Computed values

GeSi$_5$C$_6$ (space group P3m1, #156) by DFT-PBEsol → unit cell volume 127.1 Å³, number of formula units Z 1
GeSi3 (space group R3m) by PET-OMAD-S (machine-learned potential) → unit cell volume (hexagonal axes) 247.2 Å³, number of formula units Z 3
titanium gallium aluminum nitride (Ti$_4$GaAlN$_2$) (space group P$\bar{6}$m2, #187) by OFR2 → unit cell volume 102.8 Å³, number of atoms in the cell 8
In$_2$BP$_2$As (space group Imm2, #44) by DFT (LDA) → unit cell volume (12 atoms) 243.8 Å³
Ti-V-Ga compound TiV$_2$Ga$_3$ (space group Cmmm, #65) by DFT (LDA) → unit cell volume (Z = 2) 164.0 Å³
Mg2CdC3N6 (space group C2/m) by DFT (LDA) → unit cell volume (Z = 2) 270.7 Å³, volume per atom 11.28 Å³
CsTaB$_2$O$_6$ (space group Pmn2$_1$, #31) by r²SCAN+rVV10 → unit cell volume 288.4 Å³, number of formula units Z 2
SnHgS2 (space group P-3m1) by rev-vdW-DF2 → unit cell volume (4 atoms) 105.9 Å³, volume per atom 26.48 Å³
CaMgAg2 (space group C2/m) by DFT-PBEsol → unit cell volume (8 atoms) 176.0 Å³, volume per atom 21.99 Å³
Cu2ZnGeS4 (space group P-42m) by DFT-r2SCAN → unit cell volume (Z = 1) 155.0 Å³
NiMgGa (space group Amm2) by DFT-HSE06 → unit cell volume (Z = 4) 195.6 Å³
vanadium tantalum niobium carbide (V$_2$Ta$_3$Nb$_2$C$_7$) (space group R3m, #160) by DFT-PBEsol → unit cell volume (hexagonal axes, Z = 3) 436.0 Å³